GaCr3VTe8 in R3m by r2SCAN+rVV10 => plasma frequency ω<sub>p</sub> 0.59 eV, v<sub>F</sub>,rms 2.21 ×10⁵ m/s, ρ<sub>0</sub> × λ 428 ×10⁻¹⁶ Ω m², lowest free-carrier plasma energy 0.54 eV, maximum plasma energy ħω_p 0.62 eV, resistivity–mean free path product along the best axis 411 ×10⁻¹⁶ Ω m²
Zr<sub>5</sub>Ti in Amm2 by DFT (r2SCAN) => plasma frequency ω<sub>p</sub> 3.45 eV, v<sub>F</sub>,rms 3.68 ×10⁵ m/s, ρ<sub>0</sub> × λ 16.5 ×10⁻¹⁶ Ω m², lowest free-carrier plasma energy 2.84 eV, maximum plasma energy ħω_p 3.73 eV, resistivity–mean free path product along the best axis 12.8 ×10⁻¹⁶ Ω m²